{"formula": "Mn₂Ga₂Se₅", "case": "sheet, bilayer, 0° twist, Se over deeper-lying Se", "xc": "DFT-LDA", "near-Fermi-level density of states (DOS, window half-width ≈ 0.2 eV) [states/eV per atom]": 0.286, "highest spin magnetic moment among all atomic sites [μ_B]": 4.071}
{"formula": "Li₂CdSn", "sg": "F4̄3m, No. 216", "xc": "hybrid DFT (HSE06)", "near-Fermi-level density of states (DOS, window half-width ≈ 0.2 eV) [states/eV per atom]": 0.036}
{"formula": "orthorhombic CrB (1 0 0)", "case": "4.3 Å slab", "xc": "DFT-LDA", "near-Fermi-level density of states (DOS, window half-width ≈ 0.2 eV) [states/eV per atom]": 1.064}
{"formula": "NiCu₂Sn₄ (0 1 0)", "sg": "C2/m, No. 12", "case": "8.2 Å slab", "xc": "DFT (r2SCAN)", "remark": "doubtful", "near-Fermi-level density of states (DOS, window half-width ≈ 0.2 eV) [states/eV per atom]": 0.475}
{"formula": "Mo₂SSe₂Te", "sg": "P3m1, No. 156", "xc": "hybrid DFT (HSE06)", "near-Fermi-level density of states (DOS, window half-width ≈ 0.2 eV) [states/eV per atom]": 0.258}
{"formula": "BaNiSnGe₂", "sg": "I4mm, No. 107", "xc": "PBEsol+SOC", "near-Fermi-level density of states (DOS, window half-width ≈ 0.2 eV) [states/eV per atom]": 0.381}
{"formula": "Ge5Si4C", "sg": "Imm2", "case": "-0.5% biaxial strain in the (001) plane", "xc": "WC", "near-Fermi-level density of states (DOS, window half-width ≈ 0.2 eV) [states/eV per atom]": 0.097}
{"formula": "MnCoPtNi", "sg": "Pmmm, No. 47", "xc": "TPSS", "near-Fermi-level density of states (DOS, window half-width ≈ 0.2 eV) [states/eV per atom]": 1.218, "spin polarization near the Fermi level [%]": 8.01, "highest spin magnetic moment among all atomic sites [μ_B]": 3.184}
{"formula": "HgSn₄Se₅", "sg": "I4/m, No. 87", "xc": "DFT (PBEsol)", "near-Fermi-level density of states (DOS, window half-width ≈ 0.2 eV) [states/eV per atom]": 0.287, "polycrystalline shear modulus in the Voigt-Reuss-Hill approximation [GPa]": 19.41, "Young's modulus E in the Hill approximation [GPa]": 52.26, "elastic constant C11 [GPa]": 93.50, "elastic constant C12 [GPa]": 40.32, "elastic constant C13 [GPa]": 29.12}
{"formula": "ScPtCd", "sg": "I4mm, No. 107", "xc": "HISS", "near-Fermi-level density of states (DOS, window half-width ≈ 0.2 eV) [states/eV per atom]": 0.193, "average vF [10⁵ m/s]": 8.614}
{"formula": "Au6Ag5Sn", "case": "(010) film, about 9 Å thick ({11-20} on the underlying hexagonal axes)", "xc": "DFT (PBEsol)", "near-Fermi-level density of states (DOS, window half-width ≈ 0.2 eV) [states/eV per atom]": 0.321}
{"formula": "Nb₂MoCo (1 1 0)", "sg": "Fm3̄m, No. 225", "case": "8.8 Å slab", "xc": "DFT (r2SCAN)", "near-Fermi-level density of states (DOS, window half-width ≈ 0.2 eV) [states/eV per atom]": 0.829, "spin polarization near the Fermi level [%]": 7.20, "highest spin magnetic moment among all atomic sites [μ_B]": 1.642}
{"formula": "TiTaGe₂", "sg": "Pmmm, No. 47", "xc": "LDA (VWN)", "near-Fermi-level density of states (DOS, window half-width ≈ 0.2 eV) [states/eV per atom]": 0.705, "average vF [10⁵ m/s]": 3.971}
{"formula": "Au5Cu", "sg": "Pmmm", "xc": "hybrid DFT (HSE06)", "near-Fermi-level density of states (DOS, window half-width ≈ 0.2 eV) [states/eV per atom]": 0.223}
{"formula": "PdInBi", "sg": "P6₃mc, No. 186", "xc": "hybrid DFT (HSE06)", "near-Fermi-level density of states (DOS, window half-width ≈ 0.2 eV) [states/eV per atom]": 0.417, "polycrystalline shear modulus in the Voigt-Reuss-Hill approximation [GPa]": 14.60, "Young's modulus E in the Hill approximation [GPa]": 40.83, "elastic constant C11 [GPa]": 88.45, "elastic constant C12 [GPa]": 66.30, "elastic constant C13 [GPa]": 49.69}
{"formula": "Ti₂CrIr₂NiIn₂", "sg": "P4̄m2, No. 115", "xc": "PBEsol+SOC", "near-Fermi-level density of states (DOS, window half-width ≈ 0.2 eV) [states/eV per atom]": 0.586, "highest spin magnetic moment among all atomic sites [μ_B]": 1.734, "max. abs. orbital moment on a single atom [μ_B]": 0.034}